Crystal  Symmetry  Method  Magnetic moment [μB/formula unit]
As1 B6  Cmcm, orthorhombic  r2SCAN meta-GGA  0.00